1. Li3PSe4 [No. 31]: DFT-HSE06 cell volume (16 atoms) 371.0 Å³
2. sodium lithium niobium oxide NaLiNb4O10 [No. 12]: DFT-PBEsol cell volume 386.3 Å³, number of formula units Z 2
3. TiRhP [Pnma]: DFT-r2SCAN cell volume 164.0 Å³, number of formula units Z 4, volume per atom 13.67 Å³
4. Pd2AuAgSn4 intermetallic [No. 164]: MACE-MPA-0 (machine-learned potential) cell volume (Z = 1) 178.2 Å³
5. rubidium tin arsenide RbSnAs [No. 156]: WC cell volume 98.64 Å³, number of atoms in the cell 3
6. Fe3Rh4In intermetallic [No. 139]: DFT-r2SCAN cell volume 227.5 Å³, number of formula units Z 2
7. Sr2LaIn3 intermetallic [No. 65]: DFT-r2SCAN cell volume 780.5 Å³, number of formula units Z 4
8. zirconium mercury hydride Zr3Hg2H4 [No. 139]: r2SCAN+rVV10 cell volume (18 atoms) 235.6 Å³
9. Zn2Pb2AsP2Sb [No. 5]: r2SCAN+rVV10 cell volume 420.4 Å³, number of formula units Z 2
10. cesium telluride Cs2Te [No. 225]: DFT-PBE cell volume (12 atoms) 730.0 Å³
11. cadmium tin sulfide Cd4SnS5 [No. 139]: PET-OMat-S (machine-learned potential) cell volume 431.7 Å³, number of atoms in the cell 20, volume per atom 21.58 Å³
12. Sr2MgHg3 intermetallic [No. 8]: DFT-HSE06 cell volume 350.4 Å³, number of atoms in the cell 12, volume per atom 29.20 Å³